Q: What does r²SCAN give for Rh3ZnIn3 [R-3m]?
A: The product of resistivity and electron mean free path along the least favourable axis is 18.6 ×10⁻¹⁶ Ω m² and the transport spin polarization is 13 %.

Task: estimate the r2SCAN+rVV10 result for La₄Sb₂N₂S [No. 12].
Answer: product of resistivity and electron mean free path along the least favourable axis 447 ×10⁻¹⁶ Ω m²

Q: What does r²SCAN give for Rh₂CeB₂C [No. 139]?
A: The product of resistivity and electron mean free path along the least favourable axis is 45.0 ×10⁻¹⁶ Ω m².

Task: estimate the r²SCAN result for Ta6NbRu [I4/mmm].
Answer: product of resistivity and electron mean free path along the least favourable axis 13.5 ×10⁻¹⁶ Ω m²

Q: What does r²SCAN give for Ni₅La₂Si₄ [No. 69]?
A: The product of resistivity and electron mean free path along the least favourable axis is 15.6 ×10⁻¹⁶ Ω m².

Q: What does r²SCAN give for SrLa2Ga6 [P6/mmm]?
A: The product of resistivity and electron mean free path along the least favourable axis is 26.5 ×10⁻¹⁶ Ω m².

Q: What does r2SCAN+rVV10 give for La₃Sb₂P [No. 70]?
A: The product of resistivity and electron mean free path along the least favourable axis is 208 ×10⁻¹⁶ Ω m².

Q: What does r²SCAN give for Al₄Ga₃Sr₂Si [No. 115]?
A: The product of resistivity and electron mean free path along the least favourable axis is 97.0 ×10⁻¹⁶ Ω m².